Simulation summary

## GaVTiN (P-3m1, trigonal)
DFT-r2SCAN results
r2SCAN square-wire resistivity ρ (w = 8 nm, T = 300 K, any SOC correction included): 30.7 micro-ohm cm
Drude transport lifetime τ_tr at T = 300 K: 15.1 fs
Ziman resistivity ρ_e-ph at T = 77 K (r²SCAN plus SOC correction, if any): 2.22 micro-ohm cm
plasma energy ħω_p (r2SCAN): 3.49 eV
relative increase in electron-phonon resistivity with temperature at 300 K in r²SCAN (spin-orbit correction included, if any): 0.438 % per K
ρ_max/ρ_min over directions (r2SCAN, SOC-corrected where applicable): 4.10